Calculated properties

| Compound | Symmetry | Method | Remark | B/G | Longitudinal wave speed c_L [km s⁻¹] | Shear-wave speed c_s [km s⁻¹] | Average sound velocity [km s⁻¹] | Debye temperature T_D [K] | κ_min [W/m·K] |
|---|---|---|---|---|---|---|---|---|---|
| YC (yttrium carbide) | C2/m | r2SCAN+rVV10 | metallic, and in good metals electrons carry most of the heat | 1.64 | 5.14 | 2.98 | 3.31 | 376 | 0.90 |
| Rb2Y2NpSe6 (rubidium yttrium neptunium selenide) | C2/m | r2SCAN+rVV10 | - | 1.68 | 3.44 | 1.98 | 2.20 | 205 | 0.40 |
| C6H12F6O8S4Sr | C2/c | r2SCAN+rVV10 | - | 1.76 | 3.49 | 1.98 | 2.20 | 294 | 0.83 |
| Mg-Pd-Cu compound MgPd2Cu2 | C2/m | r2SCAN | metallic, and in good metals electrons carry most of the heat | 3.22 | 4.67 | 2.19 | 2.46 | 305 | 0.87 |
| ThAu2Si2 (thorium gold silicide) | I4/mmm | r2SCAN | metallic, and in good metals electrons carry most of the heat | 2.66 | 4.17 | 2.09 | 2.34 | 260 | 0.65 |
| CuAlCl4 (copper aluminum chloride) | Pna21 | r2SCAN+rVV10 | - | 1.78 | 3.22 | 1.83 | 2.03 | 211 | 0.47 |
| YBi2TaO7 (yttrium bismuth tantalum oxide) | Imma | r2SCAN | - | 2.05 | 5.51 | 3.00 | 3.34 | 410 | 1.1 |
| CaZn2WN4 (calcium zinc tungsten nitride) | Pmn21 | r2SCAN | - | 2.66 | 5.57 | 2.79 | 3.13 | 392 | 1.1 |
| PrMnGeO5 | P-1 | r2SCAN+U | - | 2.19 | 6.03 | 3.21 | 3.59 | 460 | 1.3 |
| ZnVO3 (zinc vanadium oxide) | P-1 | r2SCAN+U | - | 2.17 | 5.53 | 2.95 | 3.30 | 451 | 1.3 |
| BaMnSe2 (barium manganese selenide) | P21/c | r2SCAN+rVV10 | - | 2.68 | 3.41 | 1.70 | 1.91 | 181 | 0.38 |
| Pr-Sn compound Pr5Sn3 | I4/mcm | r2SCAN | metallic, and in good metals electrons carry most of the heat | 2.40 | 3.41 | 1.77 | 1.98 | 186 | 0.38 |
| Y6NiSi2S14 | P3 | r2SCAN | - | 2.09 | 5.52 | 2.98 | 3.33 | 361 | 0.85 |
| In3SbTe6 | P21/m | r2SCAN+rVV10 | - | 2.25 | 2.50 | 1.32 | 1.48 | 138 | 0.28 |
| Ba3Fe2TiO9 (barium iron titanium oxide) | P63mc | r2SCAN+U | - | 1.81 | 6.18 | 3.49 | 3.88 | 490 | 1.3 |
| Fe-Co-Zn compound FeCo2Zn | P4/mmm | r2SCAN | metallic, and in good metals electrons carry most of the heat | 1.80 | 5.98 | 3.38 | 3.76 | 495 | 1.4 |
| MgZnAl6 | Amm2 | r2SCAN | metallic, and in good metals electrons carry most of the heat | 2.26 | 6.36 | 3.35 | 3.75 | 439 | 1.1 |
| Ca-Mg-Ir compound Ca3MgIr3 | Cmcm | r2SCAN | metallic, and in good metals electrons carry most of the heat | 2.19 | 3.96 | 2.11 | 2.36 | 250 | 0.58 |
| SrAgGa2Ge (strontium silver gallium germanide) | Imm2 | r2SCAN | metallic, and in good metals electrons carry most of the heat | 1.93 | 4.03 | 2.23 | 2.48 | 267 | 0.62 |
| Sr3In2Ge4 (strontium indium germanide) | C2/m | r2SCAN | metallic, and in good metals electrons carry most of the heat | 1.66 | 3.95 | 2.29 | 2.54 | 253 | 0.53 |
| MgFeV(P2O7)2 | P1 | r2SCAN+U | - | 1.51 | 6.21 | 3.68 | 4.08 | 527 | 1.4 |
| Li2BaCd2Ge2 (lithium barium cadmium germanide) | R-3m | r2SCAN | metallic, and in good metals electrons carry most of the heat | 1.42 | 3.83 | 2.31 | 2.56 | 268 | 0.58 |
| Cr2MnFeN (chromium manganese iron nitride) | P4/mmm | r2SCAN | metallic, and in good metals electrons carry most of the heat | 1.28 | 6.56 | 4.06 | 4.48 | 589 | 1.6 |
| Na2SbF5 | P212121 | r2SCAN | - | 1.69 | 3.26 | 1.87 | 2.08 | 250 | 0.64 |
| Y-Pt-Ga compound YPtGa | Pnma | r2SCAN | metallic, and in good metals electrons carry most of the heat | 3.62 | 4.08 | 1.83 | 2.07 | 229 | 0.60 |
| schmitterite (UTeO5) | Pbcm | r2SCAN+rVV10 | - | 1.43 | 3.48 | 2.09 | 2.32 | 281 | 0.71 |
| YZrAs (yttrium zirconium arsenide) | I4/mmm | r2SCAN | metallic, and in good metals electrons carry most of the heat | 1.73 | 5.08 | 2.90 | 3.22 | 342 | 0.77 |
| Ga2BiAs | I-42d | r2SCAN+rVV10 | - | 1.64 | 3.96 | 2.30 | 2.55 | 254 | 0.53 |